First-principles data

Y5Ru2Bi (No. 140) by r2SCAN+rVV10 → highest plasma frequency of any direction 2.73 eV, difference between the highest and the lowest plasma frequency 0.40 eV